According to r²SCAN, As4Sn3 in #215 has a cell volume V (Z = 1) of 196.7 Å³. At the HSE06+D3(BJ) level, O2Ti in #164 shows a cell volume V of 33.33 Å³, a number of atoms in the cell of 3 and a volume per atom of 11.11 Å³. At the vdW-DF-C09 level, CuIrRhTi in #47 shows a cell volume V of 53.73 Å³ and a number of formula units Z of 1. At the r²SCAN level, chalcopyrite AgGaTe2 shows a cell volume V (16 atoms) of 491.2 Å³ and a volume per atom of 30.70 Å³.